Calculated properties

| formula | symmetry | system | theory | result | observed |
|---|---|---|---|---|---|
| In1 Na2 Sn1 | Pmmm, No. 47 | - | DFT-PBEsol | mass density 4.57 g/cm3; D(E_F) 0.41 per eV per atom | - |
| Cr3 Cs2 S4 | Cm, No. 8 | - | r2SCAN+rVV10 | mass density 3.85 g/cm3; decomposition energy (negative if stable) -16 meV atom⁻¹; cohesive energy 3.91 eV atom⁻¹ | - |
| H6 Ir1 Rh3 Tm4 | Im3̄m, No. 229 | - | DFT-r2SCAN | mass density 11.37 g/cm3; D(E_F) 0.274 per eV per atom | - |
| B3 Cr1 Sc1 | Cmcm, No. 63 | non-spin-polarized | DFT-r2SCAN | mass density 4.67 g/cm3; cohesive energy 5.80 eV atom⁻¹; D(E_F) 0.259 per eV per atom | - |
| IrI3 | C2/m | - | r2SCAN+rVV10 | mass density 7.26 g/cm3; decomposition energy (negative if stable) -99 meV atom⁻¹; cohesive energy 3.19 eV atom⁻¹ | density 7.4 g/cm³ (monoclinic) |
| Ce1 Si2 | I4₁/amd, No. 141 | - | DFT-r2SCAN | mass density 5.34 g/cm3; decomposition energy (negative if stable) -15 meV atom⁻¹; cohesive energy 5.11 eV atom⁻¹; D(E_F) 0.71 per eV per atom | density 5.41 g/cm³ |
| Cr2 Ga1 Na1 O8 | C2/m, No. 12 | - | DFT-r2SCAN | mass density 3.43 g/cm3; decomposition energy (negative if stable) -32 meV atom⁻¹; cohesive energy 4.73 eV atom⁻¹ | - |
| CsFe3Sb5 | P6/mmm | - | DFT-r2SCAN | mass density 6.10 g/cm3; decomposition energy (negative if stable) 65 meV atom⁻¹; cohesive energy 3.13 eV atom⁻¹; D(E_F) 0.44 per eV per atom | - |